{"compound": "FeAuF5", "space_group": "C2/c", "method": "r2SCAN+rVV10", "total spin moment per formula unit [μB]": 4.00}
{"compound": "NaAu(IO3)4", "space_group": "P1", "method": "r²SCAN", "magnetic moment [μB/formula unit]": 0.00}
{"compound": "B1 ytterbium arsenide", "method": "BEEF-vdW", "total magnetic moment [μB per formula unit]": 0.00}
{"compound": "Cr3MnO8", "space_group": "Cm", "method": "GGA-PBEsol", "remark": "another spin order may be lower", "magnetic moment [μB/formula unit]": 9.0}
{"compound": "Ca3Y2Sc3Al4", "space_group": "P4/mmm", "method": "r²SCAN", "magnetic moment [μB/formula unit]": 0.77}
{"compound": "MoMnPb4", "space_group": "P6_222", "method": "GGA-PBE", "remark": "another spin order may be lower", "total spin moment per formula unit [μB]": 1.1}
{"compound": "CdC6I2", "space_group": "P6_3mc", "method": "r2SCAN+rVV10", "magnetic moment [μB/formula unit]": 0.00}
{"compound": "BaCo2SnN2", "space_group": "P-1", "method": "r²SCAN", "remark": "the magnetic order is undecided", "magnetic moment per formula unit [μB]": 3.57}
{"compound": "MnZn3", "space_group": "P-6m2", "method": "GGA-PBEsol", "remark": "not the ground state", "net magnetic moment [μB per formula unit]": 1.84}
{"compound": "Ca2TaTe4", "space_group": "Cm", "method": "r²SCAN", "remark": "the magnetic order is undecided", "total spin moment [μB per formula unit]": 0.04}
{"compound": "K2NaCl3", "space_group": "Cmmm", "method": "r²SCAN", "magnetic moment [μB per formula unit]": 0.00}
{"compound": "LiNb10O18", "space_group": "P21/c", "method": "r2SCANh", "net moment per formula unit [μB]": 1.00}